At the DFT-PBEsol level, AuAg2In (space group I-4m2) shows a unit-cell volume (Z = 2) of 142.1 Å³. At the DFT-PBE level, Ba2BiSbS6 (space group C2/m) shows a unit cell volume (20 atoms) of 553.6 Å³ and a volume per atom of 27.68 Å³. According to DFT-r2SCAN, fluorite-type PtGa2 (space group Fm-3m) has a volume of the conventional unit cell of 209.2 Å³ and a number of formula units Z of 4. At the HISS level, Ag2Au6BiSb (space group C2) shows a volume of the conventional unit cell of 387.5 Å³, a number of formula units Z of 2 and a volume per atom of 19.37 Å³. At the DFT-r2SCAN level, BeAlWN3 (space group P3m1) shows a unit cell volume of 56.10 Å³ and a number of atoms in the cell of 6. According to MACE-MPA-0 (machine-learned potential), Rh3CuAl4 (space group P4/mmm) has a volume of the conventional unit cell (8 atoms) of 107.3 Å³. At the DFT (LDA) level, 1T-HfSe2 (space group P-3m1) shows a conventional cell volume of 70.00 Å³ and a number of formula units Z of 1. At the SCAN+rVV10 level, TaNbIr10 (space group C2/m) shows a unit cell volume (24 atoms) of 337.9 Å³ and a volume per atom of 14.08 Å³. At the r2SCAN+D4 level, TaNbO5 (space group Cc) shows a cell volume V of 333.8 Å³ and a number of atoms in the cell of 28. At the DFT-r2SCAN level, silica (space group I-42d) shows a cell volume V of 179.3 Å³, a number of atoms in the cell of 12 and a volume per atom of 14.94 Å³. At the r2SCAN+U level, ZrVO3 (space group Pnma) shows a conventional cell volume of 217.6 Å³ and a number of formula units Z of 4. According to r2SCAN+rVV10, Cs4Sn2Te7 (space group C2/c) has a unit cell volume (52 atoms) of 2369 Å³. At the DFT-PBEsol level, MnRuNi2Al4 (space group P4/mmm) shows a unit cell volume of 98.80 Å³, a number of formula units Z of 1 and a volume per atom of 12.35 Å³. According to DFT-r2SCAN, Li7O3 (space group R-3m) has a cell volume V (hexagonal axes, 30 atoms) of 273.3 Å³. According to DFT (LDA), LaSn2 (space group I4_1/amd) has a conventional cell volume (Z = 4) of 348.8 Å³. According to SevenNet-l3i5 (machine-learned potential), AgAu4PdSn2 (space group Pm) has a volume of the unit cell of 157.0 Å³ and a number of formula units Z of 1. At the DFT-r2SCAN level, Ti3Mo2Tc3 (space group Immm) shows a volume of the unit cell (16 atoms) of 240.5 Å³. According to mBEEF, LiLaSTe (space group P3m1) has a volume of the conventional unit cell of 117.5 Å³ and a number of atoms in the cell of 4. At the DFT-r2SCAN level, HfV4In (space group F-43m) shows a volume of the unit cell (Z = 4) of 394.3 Å³. According to r2SCAN+U+rVV10, Cs3AgMn2Cl9 (space group P-3m1) has a unit cell volume (15 atoms) of 394.3 Å³. According to MACE-MPA-0 (machine-learned potential), AuInS2 (space group P3m1) has a unit-cell volume (Z = 1) of 102.9 Å³. At the DFT-r2SCAN level, HgPbTe2 (space group P-4m2) shows a unit cell volume of 166.3 Å³ and a number of formula units Z of 1. At the PET-OMAD-S (machine-learned potential) level, Al2Au (space group I4/mcm) shows a unit cell volume (Z = 4) of 205.7 Å³. According to DFT-PBEsol, Ba2NbSnO6 (space group P4/mmm) has a conventional cell volume of 146.2 Å³ and a number of atoms in the cell of 10. At the vdW-DF2 level, NaCl-type lithium bromide shows a unit cell volume of 179.1 Å³ and a number of atoms in the cell of 8. At the PET-OMAD-S (machine-learned potential) level, Mg6Si3Ge (space group Amm2) shows a unit-cell volume of 382.4 Å³, a number of formula units Z of 2 and a volume per atom of 19.12 Å³. At the r2SCAN+rVV10 level, La3MnBi5 (space group P63/mcm) shows a cell volume V (Z = 2) of 535.3 Å³. According to r2SCAN+rVV10, Ca3In2As4 (space group Pnnm) has a unit-cell volume (Z = 2) of 458.1 Å³. At the r2SCANh level, RaSr3Zr4O12 (space group P4/mmm) shows a unit cell volume (Z = 1) of 288.6 Å³. At the DFT (LDA) level, Hf2VWC4 (space group C2/m) shows a volume of the unit cell of 169.2 Å³, a number of formula units Z of 2 and a volume per atom of 10.58 Å³. According to MACE-MPA-0 (machine-learned potential), CsAuHgSe2 (space group Cmme) has a cell volume V of 695.3 Å³ and a number of formula units Z of 4. According to PET-OMat-S (machine-learned potential), TaAl (space group Pm-3m) has a unit cell volume of 33.49 Å³, a number of atoms in the cell of 2 and a volume per atom of 16.75 Å³.